r2SCAN+rVV10 predicts that a (100) slab of ethylenediammonium tetrachlorocadmate in #14 (H termination above 2 H and, on the other side, Cl termination above Cd) has an averaged surface energy E_surf of 0.40 J m-2, an E_CBM − ESS (lowest unoccupied surface state) of 0.74 eV and a mean tensile surface stress τ (in-plane average) of 0.8 N/m.